1. HfV3N4 (space group Pm-3m): r2SCAN atomic volume 9.5 A^3/atom
2. Sr4CaSi3 (strontium calcium silicide) (space group I4/mcm, no. 140): r2SCAN reflectance at 450 nm 46 %, reflectance at 550 nm 48 %, reflectance at 633 nm 40 %, reflectance at 650 nm 39 %
3. antifluorite Na2Te: r²SCAN+rVV10 Na–Te nearest-neighbor distance 3.13 Å
4. NbHf2CN2 (space group I4mm, no. 107): HSE06 (remark: doubtful: it includes the strain energy of another functional's geometry) heat of formation -1.34 eV/atom
5. SrSnTe2 (strontium tin telluride) (space group P4/mmm, no. 123), holes: r²SCAN + SOC (remark: The undoped crystal's own electrons and holes change the coefficient by 10 μV/K or more up to 10¹⁸ per cm³ at 600 K and up to 10¹⁹ at 900 K, and the second set's often at heavier doping and lower temperature too. Those values hang on the gap, and on giving electrons and holes the same relaxation time. r2SCAN usually makes a gap too narrow. HSE06 gives these bands a gap of 0.50 eV) maximum PF/τ at 300 K 14 ×10¹⁰ W/(m K² s), maximum PF/τ at 600 K 44 ×10¹⁰ W/(m K² s), maximum PF/τ at 900 K 88 ×10¹⁰ W/(m K² s)
6. InPS4 (space group P-42c, no. 112): r²SCAN+rVV10 occupation n_5s per In atom 0.9, occupied In 5s band center relative to the valence band maximum -5.89 eV, occupation n_5p per In atom 1.5, occupation n_3p per P atom 2.8, occupation n_3p per S atom 4.5, occupied S 3p band center relative to the valence band maximum -2.22 eV
7. P63/mmc WS2(0001) on Fm-3m PbSe(111): r²SCAN+rVV10 work of separation 0.26 J m⁻², shortest distance across the interface 3.25 Å, interface dipole (ID) 0.46 eV
8. ScInIrO6 (scandium indium iridium oxide) (space group P-31c, no. 163): r2SCAN first moment of the normalized scandium partial phonon density of states 264 cm⁻¹, first moment of the normalized indium partial phonon density of states 153 cm⁻¹, first moment of the normalized iridium partial phonon density of states 201 cm⁻¹, first moment of the normalized oxygen partial phonon density of states 450 cm⁻¹